Simulation summary

With r2SCAN+U, we obtain for Ba4CaMn2MoO12 in R3m an average frequency weighted by the Ba partial VDOS of 90 cm-1, an average frequency weighted by the Ca partial VDOS of 278 cm-1, an average frequency weighted by the Mn partial VDOS of 340 cm-1, an average frequency weighted by the Mo partial VDOS of 265 cm-1 and an average frequency weighted by the O partial VDOS of 397 cm-1. Calculations on CaAuAs in P6_3/mmc with DFT (r2SCAN) yield an average frequency weighted by the Ca partial VDOS of 144 cm-1, an average frequency weighted by the Au partial VDOS of 73 cm-1 and an average frequency weighted by the As partial VDOS of 147 cm-1. With r2SCAN+U, we obtain for MgFeV(P2O7)2 in P1 an average frequency weighted by the Mg partial VDOS of 298 cm-1, an average frequency weighted by the Fe partial VDOS of 250 cm-1, an average frequency weighted by the V partial VDOS of 301 cm-1, an average frequency weighted by the P partial VDOS of 643 cm-1 and an average frequency weighted by the O partial VDOS of 526 cm-1. With DFT (r2SCAN), we obtain for KCuHfSe2S in Cmcm an average frequency weighted by the K partial VDOS of 108 cm-1, an average frequency weighted by the Cu partial VDOS of 126 cm-1, an average frequency weighted by the Hf partial VDOS of 100 cm-1, an average frequency weighted by the Se partial VDOS of 149 cm-1 and an average frequency weighted by the S partial VDOS of 252 cm-1. Calculations on ordered W0.75Mo0.25Se1.5S0.5 in P3m1 with r2SCAN+rVV10 yield an average frequency weighted by the W partial VDOS of 168 cm-1, an average frequency weighted by the Mo partial VDOS of 238 cm-1, an average frequency weighted by the Se partial VDOS of 201 cm-1 and an average frequency weighted by the S partial VDOS of 324 cm-1. With DFT (r2SCAN), we obtain for Mn3RhS6 in R-3 an average frequency weighted by the Mn partial VDOS of 180 cm-1, an average frequency weighted by the Rh partial VDOS of 150 cm-1 and an average frequency weighted by the S partial VDOS of 236 cm-1. Calculations on C10H22MgO2 in C2/c with r2SCAN+rVV10 yield an average frequency weighted by the Mg partial VDOS of 301 cm-1, an average frequency weighted by the H partial VDOS of 1638 cm-1, an average frequency weighted by the C partial VDOS of 747 cm-1 and an average frequency weighted by the O partial VDOS of 552 cm-1. With DFT (r2SCAN), we obtain for θ-tantalum nitride in P-6m2 an average frequency weighted by the Ta partial VDOS of 205 cm-1 and an average frequency weighted by the N partial VDOS of 559 cm-1.